Simulation summary

1. Zr3Ti2Zn in P4/mmm: DFT-r2SCAN bulk modulus 96 GPa
2. LaPd5As in P4/mmm: DFT-r2SCAN bulk modulus 129 GPa
3. PdZr3S6 (palladium zirconium sulfide) in R-3: DFT-r2SCAN bulk modulus 61 GPa
4. Pb4CdS2Se3 in R-3m: DFT-HSE06 bulk modulus 57 GPa